CoF₆Pd (R3̄, No. 148); hybrid DFT (HSE06); largest absolute integrated magnetization in any Co atomic sphere: 2.65 μB
Bi₁₅CaO₄₈Ti₁₂ (P1, No. 1); hybrid DFT (HSE06); largest absolute integrated magnetization in any O atomic sphere: 0.19 μB; largest absolute integrated magnetization in any Bi atomic sphere: 0.10 μB
Cs4CeF7 (C2/m); hybrid DFT (HSE06); largest absolute integrated magnetization in any Ce atomic sphere: 0.93 μB
FeMnO₇Sr₃ (I4mm, No. 107); hybrid DFT (HSE06); largest absolute integrated magnetization in any Fe atomic sphere: 3.76 μB; largest absolute integrated magnetization in any Mn atomic sphere: 2.63 μB
(CH₃NH₃)₂NaRuBr₆ (C2/m, No. 12); hybrid DFT (HSE06); largest absolute integrated magnetization in any Ru atomic sphere: 0.82 μB
Cr₂CuFeO₇ (P1, No. 1); hybrid DFT (HSE06); largest absolute integrated magnetization in any Fe atomic sphere: 3.95 μB; largest absolute integrated magnetization in any Cr atomic sphere: 1.50 μB; largest absolute integrated magnetization in any Cu atomic sphere: 0.75 μB; largest absolute integrated magnetization in any O atomic sphere: 0.18 μB
Na₃S₆Tl₂U (C2/m, No. 12); hybrid DFT (HSE06); largest absolute integrated magnetization in any U atomic sphere: 1.13 μB
CdMnI4 (C2/m); hybrid DFT (HSE06); largest absolute integrated magnetization in any Mn atomic sphere: 4.64 μB